compound & symmetry & theory & result \\
\hline
Sr2CuMnO3S & #129 & r²SCAN & copper 3d occupation number per atom 9.8; band center ε_3d − EF of occupied Cu states -2.10 eV; manganese 3d occupation number per atom 5.0; band center ε_3d − EF of occupied Mn states -3.48 eV; oxygen 2p occupation number per atom 5.2; band center ε_2p − EF of occupied O states -3.63 eV \\
Co8RhS8 & Fm-3m & r²SCAN & cobalt 3d occupation number per atom 7.9; band center ε_3d − EF of occupied Co states -2.13 eV; rhodium 4d occupation number per atom 8.0; band center ε_4d − EF of occupied Rh states -3.23 eV; sulfur 3p occupation number per atom 4.4; band center ε_3p − EF of occupied S states -5.65 eV \\
Sr2Ni4BiSb3 & #115 & r²SCAN & nickel 3d occupation number per atom 9.0; band center ε_3d − EF of occupied Ni states -1.66 eV; bismuth 6s occupation number per atom 1.8; band center ε_6s − EF of occupied Bi states -11.41 eV; bismuth 6p occupation number per atom 3.6; band center ε_6p − EF of occupied Bi states -3.63 eV \\
VMnRh6 & P4/mmm & r²SCAN & vanadium 3d occupation number per atom 3.7; band center ε_3d − EF of occupied V states -2.37 eV; manganese 3d occupation number per atom 5.5; band center ε_3d − EF of occupied Mn states -2.84 eV; rhodium 4d occupation number per atom 8.2; band center ε_4d − EF of occupied Rh states -2.98 eV \\
C12H14N10O & #2 & r2SCAN+rVV10 & nitrogen 2p occupation number per atom 3.9; band center ε_2p − E_VBM of occupied N states -4.05 eV \\
C22H22Cl2CuN2O8S2 & #2 & r2SCAN+rVV10 & chlorine 3p occupation number per atom 1.4; band center ε_3p − E_VBM of occupied Cl states -8.21 eV \\
Y2Pd4SnGe3 & #115 & r²SCAN & yttrium 4d occupation number per atom 1.9; band center ε_4d − EF of occupied Y states -2.37 eV; palladium 4d occupation number per atom 9.3; band center ε_4d − EF of occupied Pd states -3.69 eV; tin 5s occupation number per atom 1.3; band center ε_5s − EF of occupied Sn states -7.93 eV \\
Ba4GaSn & #2 & r²SCAN & barium 5p occupation number per atom 6.0; band center ε_5p − EF of occupied Ba states -14.44 eV; gallium 4s occupation number per atom 1.5; band center ε_4s − EF of occupied Ga states -5.53 eV; gallium 4p occupation number per atom 3.1; band center ε_4p − EF of occupied Ga states -1.06 eV \\
TiSe5 & Cmcm & r2SCAN+rVV10 & titanium 3d occupation number per atom 2.8; band center ε_3d − EF of occupied Ti states -3.00 eV; selenium 4p occupation number per atom 4.2; band center ε_4p − EF of occupied Se states -3.87 eV \\
Cs2RbTiF6 & P-1 & r2SCAN+U & fluorine 2p occupation number per atom 5.7; band center ε_2p − E_VBM of occupied F states -5.54 eV \\
Ba4GeBr3 & P2/c & r2SCAN+rVV10 & barium 5p occupation number per atom 5.9; band center ε_5p − EF of occupied Ba states -14.78 eV; germanium 4s occupation number per atom 1.7; band center ε_4s − EF of occupied Ge states -7.37 eV; germanium 4p occupation number per atom 4.4; band center ε_4p − EF of occupied Ge states -1.16 eV \\
BaLaGa & #129 & r²SCAN & gallium 4s occupation number per atom 1.4; band center ε_4s − EF of occupied Ga states -5.52 eV; gallium 4p occupation number per atom 2.7; band center ε_4p − EF of occupied Ga states -0.94 eV \\
La3AcCu2O8 & #99 & r2SCAN+U & actinium 6d occupation number per atom 1.2; band center ε_6d − E_VBM of occupied Ac states -2.02 eV; actinium 5f occupation number per atom 0.5; band center ε_5f − E_VBM of occupied Ac states -1.41 eV; oxygen 2p occupation number per atom 4.8; band center ε_2p − E_VBM of occupied O states -1.58 eV \\
RbY5Po8 & C2/m & r2SCAN+rVV10 & rubidium 4p occupation number per atom 6.0; band center ε_4p − E_VBM of occupied Rb states -12.08 eV; yttrium 4d occupation number per atom 1.8; band center ε_4d − E_VBM of occupied Y states -2.28 eV; polonium 6p occupation number per atom 4.6; band center ε_6p − E_VBM of occupied Po states -2.01 eV \\
PtIn4 & #123 & r²SCAN & platinum 5d occupation number per atom 9.0; band center ε_5d − EF of occupied Pt states -3.67 eV; indium 5s occupation number per atom 1.1; band center ε_5s − EF of occupied In states -5.51 eV; indium 5p occupation number per atom 1.9; band center ε_5p − EF of occupied In states -3.26 eV \\
Y5BS4 & #87 & r²SCAN & yttrium 4d occupation number per atom 2.0; boron 2p occupation number per atom 2.7; band center ε_2p − EF of occupied B states -1.44 eV; sulfur 3p occupation number per atom 4.7; band center ε_3p − EF of occupied S states -5.19 eV \\
Mg3MnTe4 & #31 & r2SCAN+rVV10 & manganese 3d occupation number per atom 5.3; band center ε_3d − E_VBM of occupied Mn states -2.72 eV; tellurium 5s occupation number per atom 1.9; band center ε_5s − E_VBM of occupied Te states -10.22 eV; tellurium 5p occupation number per atom 5.3; band center ε_5p − E_VBM of occupied Te states -1.75 eV \\
Eu2Ta2O7 & Cmcm & r²SCAN & europium 5d occupation number per atom 0.8; band center ε_5d − EF of occupied Eu states -6.17 eV; europium 4f occupation number per atom 6.8; band center ε_4f − EF of occupied Eu states -0.38 eV; tantalum 5d occupation number per atom 2.4; band center ε_5d − EF of occupied Ta states -7.21 eV \\
Sc6SbAs2Se3 & #12 & r²SCAN & arsenic 4s occupation number per atom 1.6; band center ε_4s − EF of occupied As states -11.69 eV; arsenic 4p occupation number per atom 4.1; band center ε_4p − EF of occupied As states -3.53 eV; selenium 4p occupation number per atom 4.8; band center ε_4p − EF of occupied Se states -4.91 eV \\
HfPdZn4 & #191 & r²SCAN & hafnium 5d occupation number per atom 3.8; band center ε_5d − EF of occupied Hf states -2.37 eV; palladium 4d occupation number per atom 9.4; band center ε_4d − EF of occupied Pd states -3.48 eV; zinc 3d occupation number per atom 10; band center ε_3d − EF of occupied Zn states -7.66 eV \\
Ti2Fe3Sb2 & R3m & r²SCAN & titanium 3d occupation number per atom 3.0; band center ε_3d − EF of occupied Ti states -1.96 eV; iron 3d occupation number per atom 7.1; band center ε_3d − EF of occupied Fe states -1.81 eV; antimony 5s occupation number per atom 1.5; band center ε_5s − EF of occupied Sb states -10.84 eV \\
MgCdP2O7 & #5 & r²SCAN & cadmium 4d occupation number per atom 9.9; band center ε_4d − E_VBM of occupied Cd states -6.05 eV; phosphorus 3p occupation number per atom 1.1; band center ε_3p − E_VBM of occupied P states -5.41 eV; oxygen 2p occupation number per atom 5.1; band center ε_2p − E_VBM of occupied O states -2.96 eV \\
BaCuAgSb2 & I-4m2 & r2SCAN+rVV10 & barium 5p occupation number per atom 6.0; band center ε_5p − EF of occupied Ba states -14.22 eV; copper 3d occupation number per atom 9.8; band center ε_3d − EF of occupied Cu states -3.12 eV; silver 4d occupation number per atom 9.8; band center ε_4d − EF of occupied Ag states -5.62 eV \\
K4CaUSi4O14 & #118 & r²SCAN & potassium 3p occupation number per atom 6.0; band center ε_3p − E_VBM of occupied K states -11.80 eV; uranium 6d occupation number per atom 1.8; band center ε_6d − E_VBM of occupied U states -3.39 eV; uranium 5f occupation number per atom 2.5; band center ε_5f − E_VBM of occupied U states -1.93 eV \\